DFT results

Compound	Symmetry	Method	Result
AgIn(SO4)2	No. 148	r²SCAN	silver electric field gradient (V_zz) 2.33 ×10²¹ V/m²; quadrupole asymmetry parameter for silver 0.00; indium electric field gradient (V_zz) -2.29 ×10²¹ V/m²; quadrupole asymmetry parameter for indium 0.00; In NQCC (absolute value) 42.8 MHz; highest zero-field quadrupole resonance frequency of the In nuclei 7.13 MHz
Rh2CoGa	P4/mmm	r²SCAN	gallium electric field gradient (V_zz) 2.10 ×10²¹ V/m²; quadrupole asymmetry parameter for gallium 0.00; Ga NQCC (absolute value) 8.69 MHz; highest zero-field quadrupole resonance frequency of the Ga nuclei 4.35 MHz